Calculated properties

formula  symmetry  functional  remark  result
PtPdAu2  P2/m  EAM (force field)  -  unit cell volume (12 atoms) 189.9 Å³
CaYZn10  Pmmm  DFT-r2SCAN  -  unit cell volume (12 atoms) 201.2 Å³; volume per atom 16.77 Å³
α-GaO4P  P3121  DFT (LDA)  -  unit cell volume (18 atoms) 221.6 Å³
Pd3Pt4Si  I4/mmm  BEEF-vdW  -  unit cell volume 245.6 Å³; number of atoms in the cell 16
Mg3VO4  Pm-3m  DFT-r2SCAN  -  unit cell volume 76.02 Å³; number of atoms in the cell 8
FeP4Ru  P2/m  DFT-r2SCAN  -  unit cell volume (Z = 1) 81.62 Å³
Pt5Rh6Ta  Cmmm  DFT-r2SCAN  -  unit cell volume (Z = 2) 350.8 Å³
ThRu2P2  Pnma  DFT-r2SCAN  -  unit cell volume 328.6 Å³; number of formula units Z 4; volume per atom 16.43 Å³
GeSe  Cmc21  HSE06+D3(BJ)  -  unit cell volume 200.9 Å³; number of atoms in the cell 8; volume per atom 25.12 Å³
RbCo2Se2  I4/mmm  DFT-HSE06  doubtful  unit cell volume (10 atoms) 230.8 Å³
AgAl2Cu4Ni  R3m  DFT-PBE  -  unit cell volume (hexagonal axes, Z = 3) 315.2 Å³; volume per atom 13.13 Å³
PtC2O4N3H8Cl2  P-1  r²SCAN+rVV10  -  unit cell volume 445.2 Å³; number of atoms in the cell 40; volume per atom 11.13 Å³
Li2CeCl6  P42/mnm  DFT-r2SCAN  -  unit cell volume (18 atoms) 440.1 Å³
CaO6SiTe  P312  DFT-HSE06  -  unit cell volume (9 atoms) 106.4 Å³; volume per atom 11.82 Å³
B2 AlNi  -  DFT-PBEsol  -  unit cell volume (2 atoms) 23.46 Å³
Co2Hf4In4Sn  P2/m  DFT-r2SCAN  -  unit cell volume (11 atoms) 218.5 Å³; volume per atom 19.86 Å³
Al3Co  Pm-3m  EAM (force field)  -  unit cell volume 60.75 Å³; number of formula units Z 1; volume per atom 15.19 Å³
C2Hf2NTa  P-3m1  DFT-PBE  -  unit cell volume 70.83 Å³; number of atoms in the cell 6; volume per atom 11.80 Å³
1:2 ordered perovskite Ba3MgNb2O9  -  revPBE+D3  -  unit cell volume 205.7 Å³; number of formula units Z 1
HfTiC  R3m  SevenNet-0 (machine-learned potential)  -  unit cell volume (hexagonal axes) 136.9 Å³; number of atoms in the cell 9
AgO3Te  P21/m  DFT-PBEsol  -  unit cell volume (20 atoms) 272.4 Å³; volume per atom 13.62 Å³
GeLaRu  P4/nmm  r²SCAN+rVV10  -  unit cell volume (Z = 2) 131.0 Å³
ClS2SbSr  Pnma  r²SCAN+rVV10  -  unit cell volume 523.4 Å³; number of formula units Z 4
CaMgSe2  P4/mmm  PET-OMAD-S+D3(BJ) (machine-learned potential)  -  unit cell volume 87.91 Å³; number of atoms in the cell 4
Ba2O6ScTi  Fm-3m  DFT-r2SCAN  -  unit cell volume 547.4 Å³; number of atoms in the cell 40
AlCTi3  Pm-3m  DFT-PBEsol  -  unit cell volume (Z = 1) 71.10 Å³
Ca3LiMg5P5S  P3m1  DFT-HSE06  -  unit cell volume (Z = 3) 949.0 Å³
C3Ta2Ti  P-3m1  DFT-PBEsol  -  unit cell volume (Z = 1) 63.70 Å³
CdS4Zn3  Amm2  DFT-PBEsol  -  unit cell volume (16 atoms) 329.4 Å³
S3TlV  Cmc21  r²SCAN+rVV10  -  unit cell volume 438.2 Å³; number of atoms in the cell 20
InV2  I4/mmm  DFT-r2SCAN  -  unit cell volume (Z = 2) 95.22 Å³
Cu16O32Y7Zn  P1  DFT-HSE06  -  unit cell volume (Z = 1) 601.4 Å³